DFT results

Ca₂Pd₂Ag intermetallic (space group Immm, No. 71) was studied in r²SCAN, where its root-mean-square displacement of silver atoms along a at 298 K equals 0.097 Å, its u_rms(Ag) along b at 298 K equals 0.108 Å and its rms vibrational amplitude of silver in the c direction at 298 K equals 0.155 Å. Within r2SCAN+rVV10 with HSE06 band edges, a film of Ti₃Al(101̄0) [P6₃/mmc] on ZrO₂(110) [P2₁/c] (remark: this method failed a lab check: a barrier's change between two metals on one substrate) is found to have an electron injection barrier of 1.18 eV and a hole injection barrier of 4.02 eV. PdAgAu₂Sn₆ intermetallic (space group P2₁/c, No. 14) was studied in r²SCAN, where its ω_p equals 4.19 eV, its root-mean-square Fermi velocity equals 6.22 ×10⁵ m/s, its ρλ equals 18.9 ×10⁻¹⁶ Ω m², its minimum plasma energy ħω_p equals 4.08 eV, its highest plasma frequency ω_p in any direction equals 4.35 eV and its ρλ product along the best axis equals 17.3 ×10⁻¹⁶ Ω m². Within r²SCAN, the 119Sn Mössbauer parameters of ScTa₆Sn₆ intermetallic (space group P6/mmm, No. 191) is found to have a ⟨δ⟩ relative to CaSnO₃ or SnO₂ of 1.70 mm/s. Within r2SCAN + SOC, hole carriers in Sr₃MgTa₂O₉ (strontium magnesium tantalate) (space group P3̄m1, No. 164) is found to have a thermoelectric power (TEP) at 600 K with doping of 1e+18 per cubic centimetre of 802 μV K⁻¹, a thermoelectric power (TEP) at 600 K with doping of 1e+19 per cubic centimetre of 603 μV K⁻¹, a thermoelectric power (TEP) at 600 K with doping of 1e+20 per cubic centimetre of 405 μV K⁻¹ and a thermoelectric power (TEP) at 600 K with doping of 1e+21 per cubic centimetre of 210 μV K⁻¹. Within HSE06, Sn incorporated on the In sublattice complexed with N incorporated on the O sublattice in InGaZnO₄ (IGZO) (space group P2/m, No. 10) (long-range-ordered alloy) (remark: N_O–Sn_In(+5) may not be converged) is found to have a total magnetic moment in charge state +5 of 1 Bohr magnetons. ordered Ta₂Ga₀.₅Al₀.₅ (space group P4/mcc, No. 124) was studied in r²SCAN, where its unscreened free-carrier plasma energy ħω_p equals 3.71 eV, its minimum unscreened ħω_p over polarizations equals 3.00 eV, its lowest-energy plasmon equals 20.00 eV, its percentage of solar radiation absorbed by an opaque slab equals 45 %, its daylight transmittance of a 10 nm film equals 19 % and its spectral width of the hyperbolic regime equals 0.00 eV. Ba₂MnPtO₆ (barium manganese platinum oxide) (space group P3̄m1, No. 164) was studied in r2SCAN + SOC, where its magnetocrystalline anisotropy coefficient equals -1.03 MJ/m³ and its magnetic anisotropy ΔE equals -0.93 meV per magnetic atom. La2RhAg (space group P21/m) was studied in r²SCAN, where its enthalpy of formation equals -0.56 eV per atom. C15H14BrNO (space group P-1) was studied in r2SCAN+rVV10 shifted to the HSE06 gap, where its optical absorption edge at 1 μm⁻¹ (direct transitions only) equals 4.62 eV, its calculated onset–gap separation (E_onset − E_gap) equals 0.15 eV, its optical absorption edge at 10 μm⁻¹ (direct transitions only) equals 4.68 eV, its direct absorption coefficient at 589 nm equals 0.00 per μm and its theoretical maximum power conversion efficiency of a 0.5 μm thick solar cell from direct absorption equals 0.0 %. MgFeIr4Ga2 (space group P4/mmm) was studied in r²SCAN, where its Fe 3d projected DOS at the Fermi level (states/eV per Fe atom) equals 0.14, its Ir 5d projected DOS at the Fermi level (states/eV per Ir atom) equals 0.21, its Ga 4s projected DOS at the Fermi level (states/eV per Ga atom) equals 0.013 and its Ga 4p projected DOS at the Fermi level (states/eV per Ga atom) equals 0.073. Within HSE06, NaNi(CO₃)(SO₄) (space group P2₁, No. 4) is found to have a largest sphere-integrated Ni moment magnitude of 1.48 Bohr magnetons and a largest sphere-integrated O moment magnitude of 0.17 Bohr magnetons. Within RS-DDH, P incorporated on the O sublattice (site 3 of 4) in hexagonal YGaO₃ (space group P6₃cm, No. 185) (1 in every 18 substituted) is found to have a calculated largest eigenvalue gap in the neighborhood of the Fermi level of 2.310 eV, a calculated energy of the lowest unoccupied state relative to the highest occupied state of 2.310 eV, a total magnetic moment per cell of 1 Bohr magnetons and a highest spin moment of any atom of 0.305 Bohr magnetons. Within r2SCAN+rVV10, amorphous Ti₀.₅₆Nb₀.₄₄O₂.₂₂ (remark: a learned potential made the glass; this method failed its lab check; its conductivities tend to be low) is found to have a thermal conductivity at 100 K from Allen-Feldman theory of 0.449 W m⁻¹ K⁻¹, a thermal conductivity at 150 K from Allen-Feldman theory of 0.634 W m⁻¹ K⁻¹, a thermal conductivity at 200 K from Allen-Feldman theory of 0.768 W m⁻¹ K⁻¹, a thermal conductivity at 250 K from Allen-Feldman theory of 0.864 W m⁻¹ K⁻¹, a thermal conductivity at 400 K from Allen-Feldman theory of 1.02 W m⁻¹ K⁻¹ and a thermal conductivity at 500 K from Allen-Feldman theory of 1.07 W m⁻¹ K⁻¹. Within G0W0 from r2SCAN, Sr3Ag11 (space group Immm) is found to have a G0W0 electron lifetime at 2 eV of 6.4 fs, an electron IMFP at 2 eV (G0W0) of 2.5 nm, an electron IMFP at 5 eV (G0W0) of 0.6 nm, a hot-hole lifetime at 2 eV (G0W0) of 6.4 fs and a hole IMFP at 2 eV (G0W0) of 4.2 nm. Nb₂Ga intermetallic (space group I4/mcm, No. 140) was studied in r²SCAN, where its ε′(633 nm) equals 1.1 and its absorptive part ε_2 of the complex permittivity for 633 nm light equals 25. C9H10N4O3 (space group P-1) was studied in r2SCAN+rVV10, where its elastic shear modulus equals 5.6 GPa, its Young's modulus equals 14.6 GPa, its Poisson's ratio (μ) equals 0.31, its density ρ equals 1.50 g/cm^3, its incompressibility K equals 12.3 GPa and its universal anisotropy index A^U equals 3.5. The (101̄2) surface plane of Y₂ScN₃ (yttrium scandium nitride) (space group P3̄m1, No. 164) (Y₂ScN₃-terminated, with Y₂ScN₃ beneath, from the bulk band edges) was studied in r²SCAN, where its conduction band minimum below the vacuum level equals 2.99 eV. Within HSE06 + SOC, conduction-band electrons in Sr₃Al₂P₄ (strontium aluminum phosphide) (space group C2/c, No. 15) is found to have a thermoelectric power (TEP) at 900 K with doping of 1e+18 per cubic centimetre of -667 μV K⁻¹, a thermoelectric power (TEP) at 900 K with doping of 1e+19 per cubic centimetre of -470 μV K⁻¹, a thermoelectric power (TEP) at 900 K with doping of 1e+20 per cubic centimetre of -282 μV K⁻¹ and a thermoelectric power (TEP) at 900 K with doping of 1e+21 per cubic centimetre of -127 μV K⁻¹. Within r2SCAN with HSE06 band edges, As incorporated on the Se sublattice in RuMo₂Se₄ (ruthenium molybdenum selenide) (space group P1̄, No. 2) (Wyckoff position 2i (0.12, 0.28, 0.88)) is found to have a trap level E_t − E_v (−/0) of 0.16 eV and a trap depth E_c − E_t (−/0) of 0.76 eV. YAl2 (space group P6/mmm) was studied in LDA, where its lowest optical phonon frequency at Γ (imaginary shown as negative) equals 155.7 1/cm. Within r²SCAN, Zr₈CuAg₃ intermetallic (space group P4/mmm, No. 123) is found to have a Zr 4d projected DOS at the Fermi level (states/eV per Zr atom) of 0.58, a Cu 3d projected DOS at the Fermi level (states/eV per Cu atom) of 0.11 and an Ag 4d projected DOS at the Fermi level (states/eV per Ag atom) of 0.033. Within PBEsol, a neutral Ru vacancy (next to 6 Al, 6 Ru and 2 Ta) in TaRu₅Al₄ intermetallic (space group P1̄, No. 2) (supercell size: 30 atoms) is found to have an electronic DOS in a window of about ±0.4 eV centered on the Fermi energy of 0.577 states/eV per atom. BaLaBiCuO₅ (space group P4mm, No. 99) was studied in r²SCAN, where its ⟨μ_spin(Cu)⟩ including induced moments equals 0.66 Bohr magnetons. ordered GeTe₀.₂₅Se₀.₇₅ (space group R3m, No. 160) (temp. 300 K) was studied in r2SCAN+rVV10, where its κ_lat equals 2.2 W m⁻¹ K⁻¹, its isotopically pure lattice thermal conductivity equals 2.2 W m⁻¹ K⁻¹, its lattice thermal conductivity at a crystallite size of 100 nm equals 1.9 W m⁻¹ K⁻¹, its lattice heat diffusivity equals 1.3 mm²/s, its volumetric specific heat at constant volume equals 1.65 MJ/(m³ K) and its heat-capacity-weighted anharmonic linewidth-to-frequency ratio in percent equals 2.8. Within r²SCAN, Hf₂V₃Ir intermetallic (space group R3̄m, No. 166) is found to have a ρ_a(300 K) of 20 uOhm cm and a c-axis resistivity at 300 K of 16 uOhm cm. Within r²SCAN, HfFeIr intermetallic (space group Imma, No. 74) is found to have an enthalpy of formation of -0.65 eV per atom. Bi₃SeCl₇ (space group P3m1, No. 156) was studied in r2SCAN+rVV10, where its energy above the convex hull equals 40 meV atom⁻¹, its cohesion energy equals 2.85 eV per atom, its density ρ equals 4.69 g/cm^3 and its DFT+SOC formation energy equals -0.973 eV per atom. Pt₂Co₃Ru₃Al₈ intermetallic (space group I4/mmm, No. 139) was studied in PET-OMat-S (machine-learned potential), where its atomic volume equals 13.1 Å3/atom. Al incorporated on the C sublattice in Mg₂C (dimagnesium carbide) (space group Fm3̄m, No. 225) (under the most favorable growth conditions for the defect) was studied in r2SCAN with HSE06 band edges, where its ΔE_f(q = +3) with the Fermi energy at the VBM equals 3.25 eV, its ΔE_f(q = +2) with the Fermi energy at the VBM equals 3.07 eV, its ΔE_f(q = +1) with the Fermi energy at the VBM equals 3.54 eV, its ΔE_f(q = 0) with the Fermi energy at the VBM equals 4.37 eV and its ΔE_f(q = -1) with the Fermi energy at the VBM equals 5.53 eV. ZrPdAu (space group I4mm) was studied in r²SCAN, where its calculated band gap equals 0.00 eV. N incorporated on the S sublattice in ordered SrSe₀.₂₅S₀.₇₅ (space group C2/m, No. 12) (Wyckoff position 4i (0.25, 0, 0.75)) was studied in HSE06 (remark: further charges may be stable), where its trap level E_t − E_v (0/2+) equals 0.80 eV, its trap depth E_c − E_t (0/2+) equals 2.48 eV, its trap level E_t − E_v (−/0) equals 1.70 eV and its trap depth E_c − E_t (−/0) equals 1.57 eV.